Task: estimate the HSE06 result for In7N3Sb4 (No. 146) (remark: without LO-TO splitting).
Answer: top zone-centre optical mode 486 cm⁻¹

Q: What does vdW-DF2 give for B19 WIr (Pmma) (-0.75% biaxial strain in the (010) plane) (remark: without LO-TO splitting)?
A: The top zone-centre optical mode is 171 cm⁻¹.

Q: What does PBEsol give for Zn2AlBiO6 (No. 146) (remark: without LO-TO splitting)?
A: The top zone-centre optical mode is 601 cm⁻¹.

Q: What does PBEsol give for Sr2Sb2O7 weberite (remark: without LO-TO splitting)?
A: The top zone-centre optical mode is 744 cm⁻¹.

Task: estimate the vdW-DF-cx result for rock-salt PbSe (Fm-3m) (-1% biaxial strain in the (110) plane) (remark: without LO-TO splitting).
Answer: top zone-centre optical mode 74 cm⁻¹
In experiments on unstrained PbSe (NaCl type, Fm-3m), the zone-centre TO phonon is 44 cm⁻¹ (77 K).

Task: estimate the PBEsol result for Ba2CdH6 (No. 164) (remark: without LO-TO splitting).
Answer: top zone-centre optical mode 1177 cm⁻¹

Task: estimate the PBEsol result for YAu2Ge2 (No. 139) (external pressure of 9 GPa) (remark: without LO-TO splitting).
Answer: top zone-centre optical mode 331 cm⁻¹

Task: estimate the r²SCAN result for Mg2Pd2Al (Immm) (+1.5% uniaxial strain along [001]) (remark: without LO-TO splitting).
Answer: top zone-centre optical mode 374 cm⁻¹

Q: What does PET-OMAD-S (machine-learned potential) give for Sr4YTe5 (No. 87) (remark: without LO-TO splitting)?
A: The top zone-centre optical mode is 146 cm⁻¹.

Q: What does LDA give for KNaRbIrH6 (F-43m) (remark: without LO-TO splitting)?
A: The top zone-centre optical mode is 2230 cm⁻¹.

Task: estimate the BEEF-vdW result for PbCdSn2Te4 (No. 10) (-2.4% uniaxial deformation along [001], cell otherwise fixed) (remark: without LO-TO splitting).
Answer: top zone-centre optical mode 113 cm⁻¹

Task: estimate the LDA result for TiGaBr6 (No. 148) (remark: without LO-TO splitting).
Answer: top zone-centre optical mode 237 cm⁻¹